Calculated properties

Task: estimate the r2SCAN+rVV10 result for cubic HfO$_2$(110) (distorted by relaxation)/TiN(100) (remark: this method missed its lab check).
Answer: electronic permittivity of the film along the normal 4.95

Task: estimate the r2SCAN+rVV10 result for monoclinic Al$_2$O$_3$(100)/Ru(10-10) (remark: this method missed its lab check).
Answer: electronic permittivity of the film along the normal 3.02

Q: What does r2SCAN+rVV10 give for Zr$_3$GeO$_8$(001)/cubic TaN(100) (remark: this method missed its lab check)?
A: The electronic permittivity of the film along the normal is 4.56.

Task: estimate the r2SCAN+rVV10 result for GeO$_2$/Ge(100), slab 2 of 3 (remark: not checked against measurements).
Answer: electronic permittivity of the film along the normal 2.79

Task: estimate the r2SCAN+rVV10 result for P41212 SiO2(101) on monolayer WS2 (remark: this method missed its lab check).
Answer: electronic permittivity of the film along the normal 2.25